{"compound": "Ni2RuIrAl4", "space_group": "R-3m", "method": "r2SCAN", "Ni 3d PDOS at EF (states/eV/Ni atom)": 0.69, "Ru 4d PDOS at EF (states/eV/Ru atom)": 0.72, "Ir 5d PDOS at EF (states/eV/Ir atom)": 0.56, "Al 3p PDOS at EF (states/eV/Al atom)": 0.20}
{"compound": "SrHg", "space_group": "Pm-3m", "method": "r2SCAN", "Sr 4d PDOS at EF (states/eV/Sr atom)": 0.69, "Hg 5d PDOS at EF (states/eV/Hg atom)": 0.012}
{"compound": "Zr8Ni3Ag", "space_group": "P4/mmm", "method": "r2SCAN", "Zr 4d PDOS at EF (states/eV/Zr atom)": 0.57, "Ni 3d PDOS at EF (states/eV/Ni atom)": 0.50, "Ag 4d PDOS at EF (states/eV/Ag atom)": 0.041}
{"compound": "Sc2FeCoGa4", "space_group": "Pm", "method": "r2SCAN", "Sc 3d PDOS at EF (states/eV/Sc atom)": 0.52, "Fe 3d PDOS at EF (states/eV/Fe atom)": 0.76, "Co 3d PDOS at EF (states/eV/Co atom)": 0.63, "Ga 4s PDOS at EF (states/eV/Ga atom)": 0.021, "Ga 4p PDOS at EF (states/eV/Ga atom)": 0.17}
{"compound": "BaAg3In2", "space_group": "P6/mmm", "method": "r2SCAN", "Ba 5d PDOS at EF (states/eV/Ba atom)": 1.18, "Ag 4d PDOS at EF (states/eV/Ag atom)": 0.052, "In 5s PDOS at EF (states/eV/In atom)": 0.098, "In 5p PDOS at EF (states/eV/In atom)": 0.53}
{"compound": "TaNiAs2", "space_group": "Pnma", "method": "r2SCAN", "Ta 5d PDOS at EF (states/eV/Ta atom)": 0.41, "Ni 3d PDOS at EF (states/eV/Ni atom)": 0.42, "As 4s PDOS at EF (states/eV/As atom)": 0.027, "As 4p PDOS at EF (states/eV/As atom)": 0.17}
{"compound": "EuFe4Al8", "space_group": "I4/mmm", "method": "r2SCAN", "Eu 5d PDOS at EF (states/eV/Eu atom)": 0.48, "Eu 4f PDOS at EF (states/eV/Eu atom)": 1.09, "Fe 3d PDOS at EF (states/eV/Fe atom)": 0.94, "Al 3p PDOS at EF (states/eV/Al atom)": 0.19}
{"compound": "MnCoRuSb", "space_group": "F-43m", "method": "r2SCAN", "Mn 3d PDOS at EF (states/eV/Mn atom)": 0.19, "Co 3d PDOS at EF (states/eV/Co atom)": 0.16, "Ru 4d PDOS at EF (states/eV/Ru atom)": 0.60, "Sb 5s PDOS at EF (states/eV/Sb atom)": 0.015, "Sb 5p PDOS at EF (states/eV/Sb atom)": 0.15}
{"compound": "Mg3Pd4Ga4", "space_group": "Immm", "method": "r2SCAN", "Pd 4d PDOS at EF (states/eV/Pd atom)": 0.15, "Ga 4s PDOS at EF (states/eV/Ga atom)": 0.096, "Ga 4p PDOS at EF (states/eV/Ga atom)": 0.41}
{"compound": "PtInSb", "space_group": "F-43m", "method": "r2SCAN", "Pt 5d PDOS at EF (states/eV/Pt atom)": 0.22, "In 5s PDOS at EF (states/eV/In atom)": 0.17, "In 5p PDOS at EF (states/eV/In atom)": 0.13, "Sb 5s PDOS at EF (states/eV/Sb atom)": 0.067, "Sb 5p PDOS at EF (states/eV/Sb atom)": 0.26}
{"compound": "Fe2RhCu", "space_group": "Cmmm", "method": "r2SCAN", "Fe 3d PDOS at EF (states/eV/Fe atom)": 0.68, "Rh 4d PDOS at EF (states/eV/Rh atom)": 0.34, "Cu 3d PDOS at EF (states/eV/Cu atom)": 0.10}
{"compound": "ScZr3Ru4", "space_group": "Pmmm", "method": "r2SCAN", "Sc 3d PDOS at EF (states/eV/Sc atom)": 0.15, "Zr 4d PDOS at EF (states/eV/Zr atom)": 0.19, "Ru 4d PDOS at EF (states/eV/Ru atom)": 0.17}
{"compound": "Cr2FeZnN", "space_group": "P4/mmm", "method": "r2SCAN", "Cr 3d PDOS at EF (states/eV/Cr atom)": 0.48, "Fe 3d PDOS at EF (states/eV/Fe atom)": 1.26, "Zn 3d PDOS at EF (states/eV/Zn atom)": 0.012, "N 2p PDOS at EF (states/eV/N atom)": 0.042}
{"compound": "LaPd3Rh4O12", "space_group": "Im-3", "method": "r2SCAN", "La 5d PDOS at EF (states/eV/La atom)": 0.049, "La 4f PDOS at EF (states/eV/La atom)": 0.023, "Pd 4d PDOS at EF (states/eV/Pd atom)": 0.70, "Rh 4d PDOS at EF (states/eV/Rh atom)": 0.97, "O 2p PDOS at EF (states/eV/O atom)": 0.29}
{"compound": "Sr2Ga2Ge", "space_group": "C2/m", "method": "r2SCAN", "Sr 4d PDOS at EF (states/eV/Sr atom)": 0.25, "Ga 4s PDOS at EF (states/eV/Ga atom)": 0.015, "Ga 4p PDOS at EF (states/eV/Ga atom)": 0.25, "Ge 4s PDOS at EF (states/eV/Ge atom)": 0.015, "Ge 4p PDOS at EF (states/eV/Ge atom)": 0.13}
{"compound": "Ba2ZnIn3Al4", "space_group": "P-4m2", "method": "r2SCAN", "Ba 5d PDOS at EF (states/eV/Ba atom)": 0.26, "Zn 3d PDOS at EF (states/eV/Zn atom)": 0.008, "In 5s PDOS at EF (states/eV/In atom)": 0.027, "In 5p PDOS at EF (states/eV/In atom)": 0.20, "Al 3p PDOS at EF (states/eV/Al atom)": 0.25}
{"compound": "CaY", "space_group": "P-3m1", "method": "r2SCAN", "Ca 3d PDOS at EF (states/eV/Ca atom)": 0.51, "Y 4d PDOS at EF (states/eV/Y atom)": 0.81}
{"compound": "Zr3Ti3NiSb2", "space_group": "P-62m", "method": "r2SCAN", "Zr 4d PDOS at EF (states/eV/Zr atom)": 0.67, "Ti 3d PDOS at EF (states/eV/Ti atom)": 0.72, "Ni 3d PDOS at EF (states/eV/Ni atom)": 0.38, "Sb 5s PDOS at EF (states/eV/Sb atom)": 0.005, "Sb 5p PDOS at EF (states/eV/Sb atom)": 0.044}
{"compound": "VCoRh", "space_group": "Cm", "method": "r2SCAN", "V 3d PDOS at EF (states/eV/V atom)": 0.88, "Co 3d PDOS at EF (states/eV/Co atom)": 0.59, "Rh 4d PDOS at EF (states/eV/Rh atom)": 0.34}
{"compound": "SrFe4P12", "space_group": "Im-3", "method": "r2SCAN", "Sr 4d PDOS at EF (states/eV/Sr atom)": 0.082, "Fe 3d PDOS at EF (states/eV/Fe atom)": 1.24, "P 3p PDOS at EF (states/eV/P atom)": 0.15}
{"compound": "Zn3Ga4", "space_group": "R-3", "method": "r2SCAN", "Zn 3d PDOS at EF (states/eV/Zn atom)": 0.012, "Ga 4s PDOS at EF (states/eV/Ga atom)": 0.12, "Ga 4p PDOS at EF (states/eV/Ga atom)": 0.35}
{"compound": "Cu2PdGe", "space_group": "Fmmm", "method": "r2SCAN", "Cu 3d PDOS at EF (states/eV/Cu atom)": 0.13, "Pd 4d PDOS at EF (states/eV/Pd atom)": 0.26, "Ge 4s PDOS at EF (states/eV/Ge atom)": 0.081, "Ge 4p PDOS at EF (states/eV/Ge atom)": 0.49}
{"compound": "Sr2MgCu2", "space_group": "Immm", "method": "r2SCAN", "Sr 4d PDOS at EF (states/eV/Sr atom)": 0.70, "Cu 3d PDOS at EF (states/eV/Cu atom)": 0.058}
{"compound": "La4AuBr5", "space_group": "C2/m", "method": "r2SCAN+rVV10", "La 5d PDOS at EF (states/eV/La atom)": 0.84, "La 4f PDOS at EF (states/eV/La atom)": 0.099, "Au 5d PDOS at EF (states/eV/Au atom)": 0.10, "Br 4p PDOS at EF (states/eV/Br atom)": 0.037}
{"compound": "HfGa2", "space_group": "I41/amd", "method": "r2SCAN", "Hf 5d PDOS at EF (states/eV/Hf atom)": 0.49, "Ga 4s PDOS at EF (states/eV/Ga atom)": 0.048, "Ga 4p PDOS at EF (states/eV/Ga atom)": 0.13}
{"compound": "BaPd4P2", "space_group": "P42/mnm", "method": "r2SCAN", "Ba 5d PDOS at EF (states/eV/Ba atom)": 0.32, "Pd 4d PDOS at EF (states/eV/Pd atom)": 0.41, "P 3p PDOS at EF (states/eV/P atom)": 0.54}
{"compound": "EuV(PO4)2", "space_group": "C2/m", "method": "r2SCAN+U", "Eu 5d PDOS at EF (states/eV/Eu atom)": 0.014, "Eu 4f PDOS at EF (states/eV/Eu atom)": 4.74, "V 3d PDOS at EF (states/eV/V atom)": 2.54, "P 3p PDOS at EF (states/eV/P atom)": 0.017, "O 2p PDOS at EF (states/eV/O atom)": 0.11}
{"compound": "Nb4ZnC2Sb", "space_group": "P-6m2", "method": "r2SCAN", "Nb 4d PDOS at EF (states/eV/Nb atom)": 0.68, "Zn 3d PDOS at EF (states/eV/Zn atom)": 0.023, "C 2p PDOS at EF (states/eV/C atom)": 0.077, "Sb 5s PDOS at EF (states/eV/Sb atom)": 0.032, "Sb 5p PDOS at EF (states/eV/Sb atom)": 0.10}
{"compound": "SrRh6Ge4", "space_group": "P-6m2", "method": "r2SCAN", "Sr 4d PDOS at EF (states/eV/Sr atom)": 0.19, "Rh 4d PDOS at EF (states/eV/Rh atom)": 0.50, "Ge 4s PDOS at EF (states/eV/Ge atom)": 0.049, "Ge 4p PDOS at EF (states/eV/Ge atom)": 0.14}
{"compound": "LaScNi2Si2", "space_group": "P-3m1", "method": "r2SCAN", "La 5d PDOS at EF (states/eV/La atom)": 0.59, "La 4f PDOS at EF (states/eV/La atom)": 0.062, "Sc 3d PDOS at EF (states/eV/Sc atom)": 0.26, "Ni 3d PDOS at EF (states/eV/Ni atom)": 0.40, "Si 3p PDOS at EF (states/eV/Si atom)": 0.29}
{"compound": "Zr3N2", "space_group": "R-3m", "method": "r2SCAN", "Zr 4d PDOS at EF (states/eV/Zr atom)": 0.51, "N 2p PDOS at EF (states/eV/N atom)": 0.10}
{"compound": "ordered Ta0.25Nb0.75Mo", "space_group": "Pmmm", "method": "r2SCAN", "Ta 5d PDOS at EF (states/eV/Ta atom)": 0.36, "Nb 4d PDOS at EF (states/eV/Nb atom)": 0.37, "Mo 4d PDOS at EF (states/eV/Mo atom)": 0.54}